According to DFT (r2SCAN), Th2Cd3Sn3 (Pmmm) has an E above hull of 29 meV per atom, a cohesive energy of the solid of 3.48 eV atom⁻¹, a DOS at the Fermi level of 0.56 per eV per atom, a bare Sommerfeld coefficient of 10.48 mJ/(mol K²), a density of 9.23 g/cm^3 and a spin-orbit-corrected formation energy per atom of -0.372 eV atom⁻¹.
According to r²SCAN+rVV10, dipotassium telluride (K2Te) (Fm$\bar{3}$m, #225) has a vibrational entropy S$_{vib}$ at T = 50 K of 27.3 J/(mol K), a vibrational entropy S$_{vib}$ at T = 100 K of 65.1 J/(mol K), a vibrational entropy S$_{vib}$ at T = 200 K of 112.8 J/(mol K), a vibrational entropy S$_{vib}$ at T = 298 K of 141.9 J/(mol K), a vibrational entropy S$_{vib}$ at T = 600 K of 193.8 J/(mol K) and a vibrational entropy S$_{vib}$ at T = 1000 K of 231.9 J/(mol K).
According to PBEsol+DMFT, TbTi2Ga4 (I4/mmm) has a linear specific heat coefficient γ of 16.793 mJ/(mol K²).
According to r²SCAN, harmonic, Cu3 Sb4 Sc3 (I$\bar{4}$3d, #220) has a r2SCAN ratio of the top to the bottom of the first phonon gap (1 if gapless) of 1, a r2SCAN ZPE of 27.0 meV per atom and a S$_{vib}$(298 K, r2SCAN) of 363 J/(mol K).
In experiments on NaF (Fm-3m), the standard entropy is 51.46 J/(mol K) (298.15 K). According to r²SCAN, harmonic, NaF (Pm-3m) has a r2SCAN ratio of the top to the bottom of the first phonon gap (1 if gapless) of 1, a r2SCAN ZPE of 39.0 meV per atom and a S$_{vib}$(298 K, r2SCAN) of 56.2 J/(mol K).
According to r²SCAN, harmonic, at constant volume, Ba7Cd2Zn4Hf4O21 (I-4m2) has an isochoric heat capacity at 298 K from r2SCAN harmonic lattice dynamics of 794 J/(mol K).
At the PET-OMAD-S (machine-learned potential) level, Al1 Cu3 (P6$_3$/mmc, #194) shows an absolute entropy at 298.15 K of 123.80 J/(mol K).
According to PBEsol+DMFT, N4 Ti3 Y1 (P6$_3$/mmc, #194) has a linear specific heat coefficient γ of 8.880 mJ/(mol K²).
According to DFT (r2SCAN), Ga1 In4 Mg1 (Pmmm, #47) has a cohesive energy of the solid of 2.38 eV atom⁻¹, a DOS at the Fermi level of 0.38 per eV per atom, a bare Sommerfeld coefficient of 5.28 mJ/(mol K²) and a density of 6.39 g/cm^3.
At the DFT (r2SCAN) level, Be1 Co1 H6 Rb2 (P$\bar{3}$m1, #164) shows an E above hull of 0.0 meV per atom, a cohesive energy of the solid of 2.68 eV atom⁻¹, a DOS at the Fermi level of 0.17 per eV per atom, a bare Sommerfeld coefficient of 4.0 mJ/(mol K²) and a density of 3.22 g/cm^3.
At the DFT (r2SCAN) level, La5 N6 Nb1 (C2/m, #12) shows an E above hull of 53 meV per atom, a cohesive energy of the solid of 6.02 eV atom⁻¹, a DOS at the Fermi level of 0.24 per eV per atom, a bare Sommerfeld coefficient of 7.0 mJ/(mol K²) and a density of 7.29 g/cm^3.
According to DFT (r2SCAN), Al6 Cu5 Pd1 (Cmmm, #65) has an E above hull of 41 meV per atom, a cohesive energy of the solid of 4.07 eV atom⁻¹, a DOS at the Fermi level of 0.19 per eV per atom, a bare Sommerfeld coefficient of 5.3 mJ/(mol K²) and a density of 6.18 g/cm^3.
According to PBEsol+DMFT, a slab cut parallel to the (11$\bar{2}$0) plane of ruthenium monoboride (RuB) (about 7 Å thick) has a linear specific heat coefficient γ of 3.044 mJ/(mol K²).
According to DFT (r2SCAN), Sr2Zn5Al3 (P-4m2) has an E above hull of 61 meV per atom, a cohesive energy of the solid of 2.42 eV atom⁻¹, a DOS at the Fermi level of 0.43 per eV per atom, a bare Sommerfeld coefficient of 10.1 mJ/(mol K²) and a density of 4.67 g/cm^3.
At the r²SCAN+U level, cubic perovskite TlCoF$_3$ shows a vibrational entropy S$_{vib}$ at T = 50 K of 22.0 J/(mol K), a vibrational entropy S$_{vib}$ at T = 100 K of 58.5 J/(mol K), a vibrational entropy S$_{vib}$ at T = 200 K of 120.5 J/(mol K), a vibrational entropy S$_{vib}$ at T = 298 K of 164.0 J/(mol K), a vibrational entropy S$_{vib}$ at T = 600 K of 247.0 J/(mol K) and a vibrational entropy S$_{vib}$ at T = 1000 K of 309.5 J/(mol K).
At the PBEsol+DMFT level, ZrRhNiCu (Pmmm) (+1.5% uniaxial strain along [001]) shows a linear specific heat coefficient γ of 1.900 mJ/(mol K²).